We ran r²SCAN+rVV10 on Mn3Sn2Al intermetallic (Cmmm, no. 65) (remark: not the ground state) and found that its unit-cell volume (Z = 2) is 203.4 Å³.
When VCu4Ru4 intermetallic (I4/mmm, no. 139) is calculated with PBEsol, the unit-cell volume (18 atoms) is 223.5 Å³ and the volume per atom is 12.42 Å³.
We ran r2SCAN on the iron silicide Fe3Si (P6_3/mmc, no. 194) and found that its unit-cell volume (Z = 2) is 91.60 Å³.
When La2ZnPtO6 (P21/c) is calculated with r²SCAN+D3(BJ), the unit-cell volume (Z = 2) is 250.1 Å³.
We ran PET-OMat-S (machine-learned potential) on the palladium selenide Pd5Se (P-1, no. 2) and found that its unit-cell volume (6 atoms) is 94.03 Å³.
When the hafnium iridium carbide Hf2Ir6C (Fm-3m, no. 225) is calculated with PBEsol, the unit-cell volume (Z = 4) is 511.9 Å³.
We ran HSE06 on BaHfSbP (Cm) and found that its unit-cell volume (Z = 6) is 677.7 Å³.
When Sb2AsS2 (C2/m) is calculated with rev-vdW-DF2, the unit-cell volume (20 atoms) is 484.9 Å³.